DFT results

Compound  Symmetry  System  Theory  Remark  Result
Ba3Mg7Ge4  C2/m, No. 12  -  r²SCAN  -  number of electrons in occupied 5p states per Ba atom 6.0; occupied Ba 5p band center relative to the Fermi level -13.61 eV; number of electrons in occupied 4s states per Ge atom 1.8; occupied Ge 4s band center relative to the Fermi level -8.07 eV; number of electrons in occupied 4p states per Ge atom 4.3; occupied Ge 4p band center relative to the Fermi level -1.85 eV
Sc2RuGa8  P4/mmm, No. 123  -  r²SCAN  -  ε2^inter(3 eV) 17; ε2^inter(5 eV) 8.7
Sr4SnTe5  I4, No. 79  at 300 K  r²SCAN+rVV10  -  cutoff frequency for 50% of the phonon heat transport in 100 nm grains 50 cm-1; cutoff frequency for 90% of the phonon heat transport in 100 nm grains 98 cm-1
amorphous Si15Ge6Se54Te25  -  -  r²SCAN+rVV10  a learned potential made the glass  ρ 4.25 g/cm3
monoclinic ZrO2  P21/c, No. 14  complex formed by a Ca-for-Zr substitution and a Ca-for-Zr substitution  HSE  shallow levels aren't counted  lowest charge at which the defect is stable -4 e
Sc6O2N  R-3, No. 148  -  r²SCAN  -  stiffness coefficient c15 1.4 GPa
C12H7LaN2O7  Cc  -  r²SCAN+rVV10  -  stiffness coefficient c11 71.9 GPa; stiffness coefficient c12 31.3 GPa; stiffness coefficient c13 25.0 GPa; stiffness coefficient c22 77.3 GPa; stiffness coefficient c23 25.7 GPa; stiffness coefficient c33 29.8 GPa
MgHgS2  P-4m2  -  r²SCAN  -  r2SCAN high-frequency relative permittivity 5.62